Simulation summary

monoclinic Sn2TiSe4Te2 [C2/m, monoclinic] by rVV10 (remark: doubtful: it relaxed to a cell whose proportions differ from the given one's by over 8%) -> volume 28.8 Å³/atom
Al2Si2O7 [C2/c] by DFT (r2SCAN) -> calculated band gap 6.07 eV
Hf3Zr3AuSn [R3] by PET-OMat-S (machine-learned potential) -> shear modulus (Hill average) 61.46 GPa, Young's modulus (Hill average) 156.1 GPa, highest zone-centre vibration of the computed cell 232.9 cm⁻¹, energy of mixing from Zr6AuSn and Hf6AuSn in the Pm-3 structure 3.761 meV/atom, Poisson's ratio (Hill average) 0.270, longitudinal speed of sound in a polycrystal 4.220 km/s
Cs2MgGe3Se8 [P212121] by DFT (PBE) -> formation energy -0.73 eV/atom